- molybdenum(IV) oxide (MoO2) in Pnma, no. 62, spin-unpolarized: r2SCAN volumetric mass density 6.28 g/cc, E_coh 5.77 eV per atom, DOS at the Fermi level 0.022 per eV per atom; vs measured: MoO2 (P21/c): density 6.47 g/cm³ (given as specific gravity); MoO2 (monoclinic, P21/c): cohesive energy 5.9898 eV per atom (0 K)
- Na4Ca2H in P-3m1, no. 164: r2SCAN+rVV10 volumetric mass density 1.27 g/cc, E_coh 1.66 eV per atom
- Hf2S in Pnnm: r2SCAN volumetric mass density 12.01 g/cc, formation energy with respect to competing phases 95 meV/atom, E_coh 6.30 eV per atom, DOS at the Fermi level 0.48 per eV per atom; vs measured: Hf2S (P63/mmc): density 11 g/cm³ (x-ray)
- PtGeAs in P2_13, no. 198: r2SCAN volumetric mass density 10.33 g/cc, formation energy with respect to competing phases 94 meV/atom, E_coh 4.52 eV per atom, DOS at the Fermi level 0.72 per eV per atom
- hafnium monosulfide (HfS) in P4/nmm, no. 129: r2SCAN volumetric mass density 9.97 g/cc, formation energy with respect to competing phases 236 meV/atom, E_coh 6.11 eV per atom, DOS at the Fermi level 0.30 per eV per atom
- non-crystalline Bi0.55Al0.23Nb0.22O1.72: r2SCAN+rVV10 (remark: a learned potential made the glass) gravimetric density 6.710 g/cc, Young's modulus E 65.774 GPa, average cation coordination 5.216, average bond length 2.128 Å, formation energy E_f -2.167 eV per atom
- AuTaF6 in R-3, no. 148: r2SCAN (remark: elastically unstable) volumetric mass density 6.26 g/cc
- Ca4DyO(BO3)3 in Cm, no. 8: r2SCAN+rVV10 volumetric mass density 3.89 g/cc, formation energy with respect to competing phases 6 meV/atom
- Nb2SiO5 in P-1, no. 2: r2SCAN+rVV10 volumetric mass density 5.21 g/cc, formation energy with respect to competing phases 1 meV/atom, E_coh 6.85 eV per atom
- NiGaAl2 in Pnma: r2SCAN volumetric mass density 5.24 g/cc, formation energy with respect to competing phases 49 meV/atom, E_coh 4.03 eV per atom, DOS at the Fermi level 0.25 per eV per atom
- BaSr2Cd2O5 in C2/m, no. 12: r2SCAN volumetric mass density 6.361 g/cc, average nearest-neighbour interatomic distance 2.430 Å, unit-cell parameter a 11.75 Å, lattice parameter b 3.547 Å, c-axis length 8.774 Å, β angle of the conventional unit cell 118.2 °
- ε-titanium(II) oxide: r2SCAN volumetric mass density 5.17 g/cc, formation energy with respect to competing phases -70 meV/atom, E_coh 6.55 eV per atom, DOS at the Fermi level 0.09 per eV per atom; vs measured: TiO (phase not stated): density 4.93 g/cm³, cohesive energy 6.44 eV per atom
- non-crystalline Ge0.55Zr0.28Si0.17O2: r2SCAN+rVV10 (remark: a learned potential made the glass) gravimetric density 3.983 g/cc, Young's modulus E 70.448 GPa, average cation coordination 4.640, average bond length 1.862 Å, formation energy E_f -2.440 eV per atom
- BaSr3CdZn3Sn19 in R3m, no. 160: r2SCAN+rVV10 volumetric mass density 5.96 g/cc, formation energy with respect to competing phases 55 meV/atom, E_coh 3.23 eV per atom
- NbCoRu in I4mm, no. 107: r2SCAN volumetric mass density 9.69 g/cc, formation energy with respect to competing phases 120 meV/atom, E_coh 5.90 eV per atom, DOS at the Fermi level 0.60 per eV per atom
- orthorhombic silicon(IV) selenide in Ibam, no. 72: r2SCAN+rVV10 volumetric mass density 3.68 g/cc, formation energy with respect to competing phases 15 meV/atom, E_coh 3.90 eV per atom; vs measured: density 3.65 g/cm³; SiSe2 (phase not stated): cohesive energy 3.61 eV per atom (heats of formation)
- Sr2IrO5 in Pna2_1, no. 33: r2SCAN+rVV10 volumetric mass density 6.93 g/cc, formation energy with respect to competing phases -1 meV/atom, E_coh 5.34 eV per atom
- ZrTi2Ag3Zn3In3 in Cmm2, no. 35: PBEsol volumetric mass density 8.375 g/cc, average nearest-neighbour interatomic distance 2.762 Å, unit-cell parameter a 4.250 Å, lattice parameter b 12.79 Å, c-axis length 7.667 Å, mean separation ⟨d⟩ between titanium and its 12 closest neighbors 2.928 Å
- GeSCl2 in Pnna, no. 52: r2SCAN volumetric mass density 2.38 g/cc, formation energy with respect to competing phases 7 meV/atom, E_coh 3.16 eV per atom
- Ni4Rh in I4/m: r2SCAN volumetric mass density 9.94 g/cc, formation energy with respect to competing phases -1 meV/atom, E_coh 4.79 eV per atom, DOS at the Fermi level 1.12 per eV per atom
- amorphous As13Te87: r2SCAN+rVV10 (remark: a learned potential made the glass) specific mass 5.67 g/cc
- SrV3NSe4 in C2/m, no. 12: r2SCAN+rVV10 volumetric mass density 5.24 g/cc, formation energy with respect to competing phases 99 meV/atom, E_coh 4.91 eV per atom
- Rb3InSb2 in Ibam: r2SCAN volumetric mass density 3.87 g/cc, formation energy with respect to competing phases -15 meV/atom, E_coh 2.20 eV per atom
- Sr2AgAu4Zn3 in P-4m2, no. 115: r2SCAN volumetric mass density 9.68 g/cc
- Ag2AlBTe4 in I-4, no. 82: PBEsol volumetric mass density 5.957 g/cc, average nearest-neighbour interatomic distance 2.442 Å, unit-cell parameter a 6.114 Å, c-axis length 11.39 Å, ⟨d_NN⟩ for Te 2.283 Å
- Y15WPt16P16 in Fmm2, no. 42: r2SCAN volumetric mass density 9.50 g/cc, formation energy with respect to competing phases 48 meV/atom, E_coh 5.88 eV per atom, DOS at the Fermi level 0.34 per eV per atom
- ordered Ba0.5Sr0.5ZnO2 in Amm2, no. 38: HSE06 volumetric mass density 5.931 g/cc, average nearest-neighbour interatomic distance 2.148 Å, unit-cell parameter a 5.902 Å, lattice parameter b 3.409 Å, c-axis length 11.68 Å, mean separation ⟨d⟩ between barium and its 6 closest neighbors 2.726 Å
- Cu3IrO5 in P-1: r2SCAN volumetric mass density 7.99 g/cc, formation energy with respect to competing phases 81 meV/atom, E_coh 4.42 eV per atom, DOS at the Fermi level 0.20 per eV per atom
- CuIn2AsTe2 in I-4m2, no. 119: r2SCAN+rVV10 volumetric mass density 5.90 g/cc, formation energy with respect to competing phases 2 meV/atom, E_coh 3.25 eV per atom
- BaCrPdAs2 in I-4m2, no. 119: r2SCAN volumetric mass density 6.57 g/cc
- non-crystalline As11Se72Si17: a learned potential specific mass 3.608 g/cc, number density n 31.091 atoms/nm³, mean coordination number 2.455
- B2 NdHg: r2SCAN volumetric mass density 10.3 g/cc